Simulation summary

When NaBeSb (P4/nmm) is calculated with r2SCAN, the cell volume V (Z = 2) is 128.2 Å³ and the volume per atom is 21.36 Å³.
We ran PET-OMat-S (machine-learned potential) on GeC (P4_2/mnm) and found that its volume of the conventional unit cell is 102.4 Å³, its number of formula units Z is 4 and its volume per atom is 12.80 Å³.
When In5PAsSb3 (R3m) is calculated with PBEsol, the unit-cell volume (hexagonal axes, 30 atoms) is 942.0 Å³.
When Pd3Al (Pm-3m) is calculated with HSE06, the cell volume V (4 atoms) is 58.20 Å³ and the volume per atom is 14.55 Å³.
When Ba4Zr3SnO12 (P4/mmm) is calculated with MACE-MPA-0 (machine-learned potential), the volume of the unit cell is 305.0 Å³ and the number of formula units Z is 1.
When Ca6S5 (C2/m) is calculated with HSE06, the unit cell volume is 550.3 Å³ and the number of formula units Z is 2.
We ran r2SCAN on La3MnFe8 (R3m) and found that its unit cell volume (hexagonal axes, 36 atoms) is 601.2 Å³.
We ran PBEsol on Pb3SSe2 (P-3m1) and found that its unit-cell volume (Z = 1) is 164.1 Å³ and its volume per atom is 27.35 Å³.
When Sc2NS (P6_3/mmc) is calculated with r2SCAN, the unit cell volume is 114.8 Å³ and the number of atoms in the cell is 8.
We ran SevenNet-l3i5 (machine-learned potential) on ScHf2P (Cmcm) and found that its unit cell volume is 314.5 Å³ and its number of formula units Z is 4.
When LiAgO (I4/mmm) is calculated with r2SCAN+D3(BJ)-ATM, the unit-cell volume is 311.7 Å³, the number of atoms in the cell is 24 and the volume per atom is 12.99 Å³.
We ran r2SCAN on LiCeCuCl6 (P-1) and found that its cell volume is 439.7 Å³ and its number of formula units Z is 2.
When Zn3Hg3SeTe5 (Pmm2) is calculated with PET-OMat-S+D3(BJ) (machine-learned potential), the unit cell volume is 366.7 Å³ and the number of formula units Z is 1.
When RbK2Nb3O9 (P3m1) is calculated with r2SCAN, the cell volume (15 atoms) is 198.5 Å³ and the volume per atom is 13.24 Å³.
When antiperovskite Rb3AuO (Pm-3m) is calculated with r2SCAN, the unit cell volume (5 atoms) is 167.2 Å³.
We ran r2SCAN on KCd4P3 (P4/mmm) and found that its cell volume V is 199.8 Å³, its number of atoms in the cell is 8 and its volume per atom is 24.97 Å³.